DFT results

Rh6Ti2H in #225
functional: r2SCAN meta-GGA
volume of the conventional unit cell: 455.0 Å³
number of atoms in the cell: 36

SnGaIr2Ba in #129
functional: GGA-PBEsol
volume of the conventional unit cell: 212.2 Å³
number of atoms in the cell: 10
volume per atom: 21.22 Å³

SrAl2S4 in I422
functional: HISS
volume of the conventional unit cell: 327.7 Å³
number of formula units Z: 2

SnTiO4 in #14
functional: MACE-MPA-0 (machine-learned potential)
volume of the conventional unit cell (Z = 2): 127.9 Å³

Na2PdCl6 (sodium hexachloropalladate(IV)) in #14
functional: HSE06+D3
volume of the conventional unit cell (18 atoms): 394.0 Å³

L12 Ni3Ge in #221
functional: MACE-MPA-0 (machine-learned potential)
volume of the conventional unit cell: 45.74 Å³
number of atoms in the cell: 4

Li2SiO3 in Cmc21
functional: MACE-MPA-0 (machine-learned potential)
volume of the conventional unit cell (Z = 4): 245.8 Å³

NbTaAl2O8 in #5
functional: MACE-MPA-0 (machine-learned potential)
remark: doubtful
volume of the conventional unit cell: 240.6 Å³
number of formula units Z: 2
volume per atom: 10.03 Å³

BiBaLi in #187
functional: PET-MAD-S 1.6 (machine-learned potential)
volume of the conventional unit cell (Z = 1): 101.5 Å³

In6ZnSiN8 in #6
functional: WC
volume of the conventional unit cell: 235.1 Å³
number of formula units Z: 1
volume per atom: 14.69 Å³

Pt4PdBa8 in #8
functional: r2SCAN meta-GGA
volume of the conventional unit cell: 996.6 Å³
number of formula units Z: 2

Sn2VSe6 in #164
functional: DFT-LDA
volume of the conventional unit cell (9 atoms): 204.4 Å³

Cu2NBr in C2
functional: GGA-PBEsol
volume of the conventional unit cell: 135.3 Å³
number of atoms in the cell: 8

stannite copper cadmium germanium selenide in #121
functional: r2SCAN meta-GGA
volume of the conventional unit cell: 369.9 Å³
number of atoms in the cell: 16

In8CuAgNi2 in #89
functional: MACE-MPA-0 (machine-learned potential)
volume of the conventional unit cell: 242.6 Å³
number of atoms in the cell: 12

SAt in P-1
functional: HSE06+D3(BJ)
volume of the conventional unit cell: 142.0 Å³
number of atoms in the cell: 4

GaRuMn3Sb5 in #186
functional: r2SCAN+rVV10
volume of the conventional unit cell: 448.8 Å³
number of formula units Z: 2

alpha-B2O3 in P3121
functional: r2SCAN+rVV10
volume of the conventional unit cell (Z = 3): 133.2 Å³
volume per atom: 8.880 Å³

Ga4Cu2O7 in #12
functional: r2SCAN+U
volume of the conventional unit cell: 565.2 Å³
number of formula units Z: 4

cubic BaPbO3 in Pm-3m
functional: r2SCAN meta-GGA
volume of the conventional unit cell: 79.20 Å³
number of atoms in the cell: 5

CSn7 in #215
functional: PET-MAD-S 1.6 (machine-learned potential)
volume of the conventional unit cell (Z = 1): 235.9 Å³
volume per atom: 29.49 Å³

Y2Se3 (yttrium(III) selenide) in #166
functional: DFT-LDA
volume of the conventional unit cell (hexagonal axes, Z = 3): 402.2 Å³

C2H12Br4HgN2O in #11
functional: r2SCAN+rVV10
volume of the conventional unit cell (44 atoms): 565.0 Å³

Zn2Mg2Se3Te in #6
functional: r2SCAN meta-GGA
volume of the conventional unit cell: 208.3 Å³
number of formula units Z: 1

HfBr4 in P2/c
functional: r2SCAN+rVV10
volume of the conventional unit cell (Z = 2): 317.4 Å³

Fe5W3B8 in C2
functional: r2SCAN meta-GGA
volume of the conventional unit cell: 292.6 Å³
number of atoms in the cell: 32

ThLaSe2 in #166
functional: r2SCAN+rVV10
volume of the conventional unit cell (hexagonal axes): 323.2 Å³
number of formula units Z: 3

Pt4HoB in #191
functional: r2SCAN meta-GGA
volume of the conventional unit cell (Z = 2): 192.2 Å³
volume per atom: 16.02 Å³

Ga3BN2P2 in P-4m2
functional: GGA-PBEsol
volume of the conventional unit cell: 106.7 Å³
number of formula units Z: 1

Ga2Hf5Si3 in #166
functional: GGA-PBEsol
volume of the conventional unit cell (hexagonal axes): 578.8 Å³
number of atoms in the cell: 30

Ta2Te in P4/nmm
functional: r2SCAN meta-GGA
volume of the conventional unit cell (6 atoms): 133.2 Å³

CoLiN in #31
functional: GGA-PBEsol
volume of the conventional unit cell: 55.54 Å³
number of formula units Z: 2